Formula  Space group  Theory  Result
CeMn2B6  Immm  r²SCAN  electron occupation of the 2p subshell per boron atom 2.5; barycentre of the filled part of the B 2p band referenced to the Fermi energy -4.89 eV
Rb2TlZn2F7  I4/mmm  r²SCAN  electron occupation of the 4p subshell per rubidium atom 6.0; rubidium 4p band centre (filled states only, valence band top at zero) -8.57 eV; electron occupation of the 6s subshell per thallium atom 1.9; thallium 6s band centre (filled states only, valence band top at zero) -1.77 eV; electron occupation of the 6p subshell per thallium atom 0.5; thallium 6p band centre (filled states only, valence band top at zero) -3.40 eV
attakolite (CaMnAl4SiO3(PO4)3(OH)5)  -  r²SCAN+U  electron occupation of the 3p subshell per silicon atom 0.9; silicon 3p band centre (filled states only, valence band top at zero) -5.21 eV; electron occupation of the 3p subshell per phosphorus atom 1.1; phosphorus 3p band centre (filled states only, valence band top at zero) -6.38 eV; electron occupation of the 2p subshell per oxygen atom 5.1; oxygen 2p band centre (filled states only, valence band top at zero) -3.98 eV
W2MoCoB3  Cmcm  r²SCAN  electron occupation of the 2p subshell per boron atom 2.6; barycentre of the filled part of the B 2p band referenced to the Fermi energy -5.32 eV
Ni5AsSe2  I4/mmm  r²SCAN+rVV10  electron occupation of the 3d subshell per nickel atom 8.8; barycentre of the filled part of the Ni 3d band referenced to the Fermi energy -2.29 eV; electron occupation of the 4s subshell per arsenic atom 1.7; barycentre of the filled part of the As 4s band referenced to the Fermi energy -13.07 eV; electron occupation of the 4p subshell per arsenic atom 3.8; barycentre of the filled part of the As 4p band referenced to the Fermi energy -6.02 eV
Ti4Au2Ga5  P2/m  r²SCAN  electron occupation of the 3d subshell per titanium atom 2.9; barycentre of the filled part of the Ti 3d band referenced to the Fermi energy -1.62 eV; electron occupation of the 5d subshell per gold atom 9.5; barycentre of the filled part of the Au 5d band referenced to the Fermi energy -5.58 eV; electron occupation of the 4s subshell per gallium atom 1.1; barycentre of the filled part of the Ga 4s band referenced to the Fermi energy -6.72 eV
Sc2RuCu  Fm-3m  r²SCAN  electron occupation of the 3d subshell per scandium atom 1.9; barycentre of the filled part of the Sc 3d band referenced to the Fermi energy -2.13 eV; electron occupation of the 4d subshell per ruthenium atom 7.6; barycentre of the filled part of the Ru 4d band referenced to the Fermi energy -2.08 eV; electron occupation of the 3d subshell per copper atom 9.7; barycentre of the filled part of the Cu 3d band referenced to the Fermi energy -3.49 eV
SrLaCuS3  Pnma  r²SCAN  electron occupation of the 5d subshell per lanthanum atom 1.8; electron occupation of the 4f subshell per lanthanum atom 0.2; lanthanum 4f band centre (filled states only, valence band top at zero) -1.80 eV; electron occupation of the 3d subshell per copper atom 9.7; copper 3d band centre (filled states only, valence band top at zero) -1.91 eV; electron occupation of the 3p subshell per sulfur atom 5.0
La3Ag2Al7  R-3m  r²SCAN  electron occupation of the 5d subshell per lanthanum atom 2.4; barycentre of the filled part of the La 5d band referenced to the Fermi energy -2.04 eV; electron occupation of the 4f subshell per lanthanum atom 0.1; barycentre of the filled part of the La 4f band referenced to the Fermi energy -1.44 eV; electron occupation of the 4d subshell per silver atom 9.7; barycentre of the filled part of the Ag 4d band referenced to the Fermi energy -5.70 eV
CaHf5N6  C2/m  r²SCAN  electron occupation of the 5d subshell per hafnium atom 2.3; barycentre of the filled part of the Hf 5d band referenced to the Fermi energy -4.64 eV; electron occupation of the 2p subshell per nitrogen atom 4.2; barycentre of the filled part of the N 2p band referenced to the Fermi energy -5.33 eV
Mg3Pd2Ga  Fd-3m  r²SCAN  electron occupation of the 4d subshell per palladium atom 9.5; barycentre of the filled part of the Pd 4d band referenced to the Fermi energy -3.38 eV; electron occupation of the 4s subshell per gallium atom 1.4; barycentre of the filled part of the Ga 4s band referenced to the Fermi energy -6.50 eV; electron occupation of the 4p subshell per gallium atom 2.7; barycentre of the filled part of the Ga 4p band referenced to the Fermi energy -3.38 eV
La6InGa5  Immm  r²SCAN  electron occupation of the 5d subshell per lanthanum atom 2.2; barycentre of the filled part of the La 5d band referenced to the Fermi energy -1.88 eV; electron occupation of the 4f subshell per lanthanum atom 0.2; barycentre of the filled part of the La 4f band referenced to the Fermi energy -0.99 eV; electron occupation of the 5s subshell per indium atom 1.2; barycentre of the filled part of the In 5s band referenced to the Fermi energy -5.37 eV
C26H18Cl6FeN10S2  P-1  r²SCAN+rVV10  electron occupation of the 3d subshell per iron atom 6.5; iron 3d band centre (filled states only, valence band top at zero) -1.10 eV; electron occupation of the 2p subshell per carbon atom 2.5; carbon 2p band centre (filled states only, valence band top at zero) -6.16 eV; electron occupation of the 2p subshell per nitrogen atom 3.1; nitrogen 2p band centre (filled states only, valence band top at zero) -5.79 eV
K2Cd2TeO6  C2/m  r²SCAN  electron occupation of the 3p subshell per potassium atom 6.0; potassium 3p band centre (filled states only, valence band top at zero) -12.30 eV; electron occupation of the 4d subshell per cadmium atom 9.9; cadmium 4d band centre (filled states only, valence band top at zero) -6.50 eV; electron occupation of the 5s subshell per tellurium atom 0.7; tellurium 5s band centre (filled states only, valence band top at zero) -9.09 eV
ScAgGaSn  Pmmm  r²SCAN  electron occupation of the 3d subshell per scandium atom 2.0; barycentre of the filled part of the Sc 3d band referenced to the Fermi energy -1.96 eV; electron occupation of the 4d subshell per silver atom 9.8; barycentre of the filled part of the Ag 4d band referenced to the Fermi energy -5.28 eV; electron occupation of the 4s subshell per gallium atom 1.3; barycentre of the filled part of the Ga 4s band referenced to the Fermi energy -6.25 eV
Dion–Jacobson layered perovskite potassium calcium niobate  P2_1/m  r²SCAN  electron occupation of the 3p subshell per potassium atom 6.0; potassium 3p band centre (filled states only, valence band top at zero) -11.09 eV; electron occupation of the 4d subshell per niobium atom 2.6; niobium 4d band centre (filled states only, valence band top at zero) -3.48 eV; electron occupation of the 2p subshell per oxygen atom 5.0; oxygen 2p band centre (filled states only, valence band top at zero) -2.07 eV
Mn3Cr5O16  Cm  r²SCAN+U  electron occupation of the 3d subshell per manganese atom 4.8; barycentre of the filled part of the Mn 3d band referenced to the Fermi energy -4.41 eV; electron occupation of the 3d subshell per chromium atom 3.9; barycentre of the filled part of the Cr 3d band referenced to the Fermi energy -3.19 eV; electron occupation of the 2p subshell per oxygen atom 4.8; barycentre of the filled part of the O 2p band referenced to the Fermi energy -3.54 eV
Cs6H2BrF3  C2/m  r²SCAN+rVV10  electron occupation of the 2p subshell per fluorine atom 5.9; fluorine 2p band centre (filled states only, valence band top at zero) -3.04 eV
CoRu2Ir3  P2_1/m  r²SCAN  electron occupation of the 3d subshell per cobalt atom 7.7; barycentre of the filled part of the Co 3d band referenced to the Fermi energy -2.47 eV; electron occupation of the 4d subshell per ruthenium atom 7.2; barycentre of the filled part of the Ru 4d band referenced to the Fermi energy -3.35 eV; electron occupation of the 5d subshell per iridium atom 7.8; barycentre of the filled part of the Ir 5d band referenced to the Fermi energy -3.86 eV
Pd2AgAs  P4/mmm  r²SCAN  electron occupation of the 4p subshell per arsenic atom 3.3; barycentre of the filled part of the As 4p band referenced to the Fermi energy -4.59 eV
W2Si  I4/mcm  r²SCAN  electron occupation of the 5d subshell per tungsten atom 5.1; barycentre of the filled part of the W 5d band referenced to the Fermi energy -3.17 eV; electron occupation of the 3p subshell per silicon atom 2.8; barycentre of the filled part of the Si 3p band referenced to the Fermi energy -5.45 eV
Cu3O3F  P-1  r²SCAN  electron occupation of the 3d subshell per copper atom 9.2; copper 3d band centre (filled states only, valence band top at zero) -2.92 eV; electron occupation of the 2p subshell per oxygen atom 5.0; oxygen 2p band centre (filled states only, valence band top at zero) -3.97 eV; electron occupation of the 2p subshell per fluorine atom 5.7; fluorine 2p band centre (filled states only, valence band top at zero) -4.89 eV
Ba2Ag3Ga5  Ibam  r²SCAN  electron occupation of the 4p subshell per gallium atom 2.5; barycentre of the filled part of the Ga 4p band referenced to the Fermi energy -2.48 eV
Ca3Rh4Sn4  I-43m  r²SCAN  electron occupation of the 4d subshell per rhodium atom 8.5; barycentre of the filled part of the Rh 4d band referenced to the Fermi energy -2.55 eV; electron occupation of the 5s subshell per tin atom 1.5; barycentre of the filled part of the Sn 5s band referenced to the Fermi energy -7.82 eV; electron occupation of the 5p subshell per tin atom 3.0; barycentre of the filled part of the Sn 5p band referenced to the Fermi energy -2.88 eV
YSc5P6  C2/m  r²SCAN  electron occupation of the 4d subshell per yttrium atom 2.1; electron occupation of the 3d subshell per scandium atom 1.8; electron occupation of the 3p subshell per phosphorus atom 4.1; barycentre of the filled part of the P 3p band referenced to the Fermi energy -2.49 eV
Fe2SbSe3  Pm  r²SCAN  electron occupation of the 3d subshell per iron atom 6.5; barycentre of the filled part of the Fe 3d band referenced to the Fermi energy -3.21 eV; electron occupation of the 5s subshell per antimony atom 1.8; barycentre of the filled part of the Sb 5s band referenced to the Fermi energy -9.37 eV; electron occupation of the 5p subshell per antimony atom 3.1; barycentre of the filled part of the Sb 5p band referenced to the Fermi energy -3.46 eV
Zr2PdZn  P4/mmm  r²SCAN  electron occupation of the 4d subshell per zirconium atom 3.2; barycentre of the filled part of the Zr 4d band referenced to the Fermi energy -1.99 eV; electron occupation of the 4d subshell per palladium atom 9.2; barycentre of the filled part of the Pd 4d band referenced to the Fermi energy -3.78 eV; electron occupation of the 3d subshell per zinc atom 9.9; barycentre of the filled part of the Zn 3d band referenced to the Fermi energy -7.28 eV
Sc5ZrIn6  Immm  r²SCAN  electron occupation of the 3d subshell per scandium atom 1.9; barycentre of the filled part of the Sc 3d band referenced to the Fermi energy -1.47 eV; electron occupation of the 4d subshell per zirconium atom 3.1; barycentre of the filled part of the Zr 4d band referenced to the Fermi energy -1.76 eV; electron occupation of the 5s subshell per indium atom 1.1; barycentre of the filled part of the In 5s band referenced to the Fermi energy -6.00 eV
C8H11FeO5  P21/m  r²SCAN+rVV10  electron occupation of the 3d subshell per iron atom 5.7; iron 3d band centre (filled states only, valence band top at zero) -4.33 eV; electron occupation of the 1s subshell per hydrogen atom 0.7; hydrogen 1s band centre (filled states only, valence band top at zero) -4.76 eV; electron occupation of the 2p subshell per carbon atom 2.7; carbon 2p band centre (filled states only, valence band top at zero) -4.70 eV
Mg3Pt4Si2  C2/m  r²SCAN  electron occupation of the 5d subshell per platinum atom 9.2; barycentre of the filled part of the Pt 5d band referenced to the Fermi energy -3.76 eV; electron occupation of the 3p subshell per silicon atom 3.1; barycentre of the filled part of the Si 3p band referenced to the Fermi energy -4.41 eV
Fe4Pt5Ga  P4/mmm  r²SCAN  electron occupation of the 4p subshell per gallium atom 2.3; barycentre of the filled part of the Ga 4p band referenced to the Fermi energy -5.48 eV
V4Fe3Ru  P4/mmm  r²SCAN  electron occupation of the 3d subshell per vanadium atom 3.9; barycentre of the filled part of the V 3d band referenced to the Fermi energy -2.36 eV; electron occupation of the 3d subshell per iron atom 6.7; barycentre of the filled part of the Fe 3d band referenced to the Fermi energy -2.83 eV; electron occupation of the 4d subshell per ruthenium atom 7.3; barycentre of the filled part of the Ru 4d band referenced to the Fermi energy -3.66 eV